According to r²SCAN, YbZn₂P₂ (P3̄m1, #164) has a ⟨q_Bader⟩(Yb) of 1.47 e, a ⟨q_Bader⟩(Zn) of 0.62 e and a ⟨q_Bader⟩(P) of -1.35 e.